First-principles data

[MACE-MPA-0 (machine-learned potential)] HfV3O8 in Immm: unit cell volume = 263.0 Å³, number of formula units Z = 2, volume per atom = 10.96 Å³
[r²SCAN+rVV10] Ba3BiI3 in Pm-3m: unit cell volume (7 atoms) = 344.9 Å³
[PET-OMat-S (machine-learned potential)] Y5AgIn4 in P4/mmm: unit cell volume (10 atoms) = 261.5 Å³, volume per atom = 26.15 Å³
[DFT (r2SCAN)] Cs3Nb4S8 in P-6: unit cell volume = 357.1 Å³, number of formula units Z = 1
[MS0] Nb3MoRu2 in P4/mmm: unit cell volume (6 atoms) = 95.77 Å³
[DFT (r2SCAN)] CaSnSiO5 in C2/c: unit cell volume = 392.0 Å³, number of atoms in the cell = 32
[MACE-MPA-0 (machine-learned potential)] LaRu3B2 in P6/mmm: unit cell volume (Z = 1) = 83.83 Å³, volume per atom = 13.97 Å³
[DFT-PBEsol] LuTaN2 in P63/mmc: unit cell volume = 91.15 Å³, number of formula units Z = 2
[hybrid DFT (HSE06)] Li2MgZrO4 in I-4m2: unit cell volume = 158.2 Å³, number of atoms in the cell = 16, volume per atom = 9.890 Å³
[DFT-PBEsol] TiNiCo6 in Fm-3m: unit cell volume = 346.2 Å³, number of formula units Z = 4
[DFT (r2SCAN)] NaSb(CO3)(SO4) in P21: unit cell volume (22 atoms) = 361.7 Å³
[MS1] Hf3GeO8 in Pmmm: unit cell volume (Z = 1) = 141.4 Å³, volume per atom = 11.79 Å³
[SG4] Ta4MnCo in I422: unit cell volume (12 atoms) = 184.4 Å³, volume per atom = 15.36 Å³
[DFT-PBEsol] InAl5N5Sb in Cm: unit cell volume = 342.6 Å³, number of atoms in the cell = 24
[hybrid DFT (HSE06)] MnCoF6 in R-3 (remark: not the ground state): unit cell volume (hexagonal axes, 24 atoms) = 303.9 Å³, volume per atom = 12.66 Å³
[DFT (r2SCAN)] Ca2CuO3 in Immm: unit cell volume = 148.8 Å³, number of atoms in the cell = 12
[DFT-PBEsol] Li2HgS2 in I4/mmm: unit cell volume (10 atoms) = 262.8 Å³
[DFT (r2SCAN)] CsLi2I3 in P-4m2: unit cell volume = 229.0 Å³, number of atoms in the cell = 6
[DFT (r2SCAN)] ordered Ba0.5Sr0.5Hf0.5Ti0.5O3 in F-43m: unit cell volume (40 atoms) = 530.5 Å³, volume per atom = 13.26 Å³
[DFT (r2SCAN)] Er2Ni21B6 in Fm-3m: unit cell volume (116 atoms) = 1175 Å³
[MACE-MPA-0 (machine-learned potential)] Hf5B4N in R-3m: unit cell volume (hexagonal axes) = 413.1 Å³, number of atoms in the cell = 30
[DFT-PBEsol] Ti2Mn4SnGe in P4/mmm: unit cell volume = 104.1 Å³, number of formula units Z = 1
[MACE-MPA-0 (machine-learned potential)] Cs2Pb2Cl3I3 in P-4m2: unit cell volume = 456.9 Å³, number of formula units Z = 1, volume per atom = 45.69 Å³
[DFT (r2SCAN)] HfZr2Ga2 in P4/mbm: unit cell volume (Z = 2) = 197.0 Å³